Simulation summary

At the r2SCAN+rVV10 level, a neutral H vacancy (V$_{H}$) in C$_4$H$_{20}$MnN$_4$Te$_2$ (C2/c) (site 8f at 0.06 0.12 0.33, H-rich) shows a formation energy without structural relaxation of 1.85 eV and a ΔM$_{tot}$ of 1 Bohr magnetons.